Within DFT (LDA), NiPdGe₂ (space group Pmc2₁, orthorhombic) is found to have a cell volume V (Z = 2) of 113.6 Å³.